DFT results

At the r2SCAN meta-GGA level, triclinic CuRuO(AsO4) (P-1) shows a K_0 of 137 GPa.
According to r2SCAN meta-GGA, the (10-14) surface of Sc2(SO4)3 (R-3c) (ending in ScO2 over O, from the bulk band edges) has a surface electron affinity χ of 2.58 eV.
At the r2SCAN meta-GGA level, RhPtZnGa (Pmmm) shows a nearest-neighbour Pt–Zn distance of 2.62 Å and a nearest-neighbour Rh–Ga distance of 2.62 Å.
At the r2SCAN shifted to the HSE06 gap level, K2CdPdO4 (P2/m) shows a calculated excess of the optical onset over the energy gap of 0.66 eV, a lowest photon energy with direct absorption coefficient α_dir ≥ 10 μm⁻¹ of 3.41 eV, an α at 589 nm (direct transitions only) of 0.11 per μm and an ideal solar cell efficiency η (thickness L = 0.5 μm, direct absorption) of 10.9 %.
At the r2SCAN meta-GGA level, orthorhombic Cr2RuIr5 (Amm2) shows a total magnetic moment per atom of 0.19 μ_B/atom.
At the r2SCAN+D3(BJ) level, SO3 (P21/c) (-1% uniaxial strain along [001]) shows a calculated VBM–CBM gap of 6.12 eV.
According to r2SCAN meta-GGA, tetragonal Ba2PdCu3Sb4 (P-4m2) has a calculated VBM–CBM gap of 0.00 eV.
At the r2SCAN meta-GGA level, tetragonal ScMnRuSi2 (I-4m2) shows a free-carrier plasma frequency of 3.79 eV, a root-mean-square Fermi velocity of 5.08 ×10⁵ m/s, a ρλ of 19.0 ×10⁻¹⁶ Ω m², a plasma frequency along the direction where it is lowest of 3.62 eV, a maximum Drude plasma frequency of 4.11 eV and a ρλ product along the best axis of 17.5 ×10⁻¹⁶ Ω m².
According to r2SCAN meta-GGA, chalcopyrite MgGeP2 (remark: signs depend on the cell's orientation) has an electrooptic constant r63 of -3.11 pm/V and an electrooptic constant r41 of -3.05 pm/V.
At the r2SCAN meta-GGA level, hexagonal MgCo2 (P63/mmc) shows a saturation magnetisation μ_0M_s of 0.94 T and a spin polarization at the Fermi level of -48 %.
According to r2SCAN meta-GGA, BaPd3Cu2 (P6/mmm) has a shear modulus G of 45.3 GPa, an E of 119 GPa, a Poisson ratio (ν) of 0.31, a volumetric mass density of 8.91 g/cc, a bulk modulus −V(∂P/∂V) of 105 GPa and a universal anisotropic index of 0.05.
According to r2SCAN meta-GGA, D019 Fe3Sn (P63/mmc) has a shear modulus G of 52 GPa and an E of 136 GPa.
According to M08-HX, orthorhombic ordered Hf0.5Ti0.5GeO4 (Imm2) has a calculated VBM–CBM gap of 7.13 eV.
According to PBEsol+SOC, tetragonal ordered Hf0.5Ti0.5N (P4/mmm) has an a-axis resistivity at 300 K of 20 uOhm cm and a resistivity parallel to c at 300 K of 17 uOhm cm.
At the r2SCAN+D3(BJ) level, a sheet of NbS2 (P-6m2) (4 layers) (remark: doubtful) shows a cleavage energy of 0.45 J/m2.
At the r2SCAN+SOC level, hole carriers in orthorhombic YIrGe2 (Immm) (remark: The undoped crystal's own electrons and holes change the coefficient by 10 μV/K or more up to 10²¹ per cm³ at 300 K, up to 10²¹ at 600 K and up to 10²¹ at 900 K, and the second set's often at heavier doping and lower temperature too. Those values, of which some even have their sign reversed, hang on the overlap, and on giving electrons and holes the same relaxation time. HSE06 gives these bands no gap) shows a thermoelectric power at 900 K and a carrier density of 1e+18 cm⁻³ of -11 μV/K, a thermoelectric power at 900 K and a carrier density of 1e+19 cm⁻³ of -11 μV/K, a thermoelectric power at 900 K and a carrier density of 1e+20 cm⁻³ of -11 μV/K and a thermoelectric power at 900 K and a carrier density of 1e+21 cm⁻³ of -11 μV/K.